{"formula": "a-Ti0.38Zr0.33Nb0.29Ox", "xc": "r2SCAN+rVV10", "remark": "a learned potential made the glass", "300 K min. thermal conductivity (Cahill-Pohl) [W/(m K)]": 1.1, "high-temperature k_min from the Cahill model [W/(m K)]": 1.3, "longitudinal speed of sound [km/s]": 5.88, "transverse elastic wave velocity [km/s]": 3.08}